| Compound | Space group | Functional | Superconducting temperature by isotropic Eliashberg theory in r2SCAN, with any correction for spin-orbit coupling [K] |
|---|---|---|---|
| Be3Ni | P2_1/m, no. 11 | isotropic Eliashberg theory in r2SCAN | 0.4 |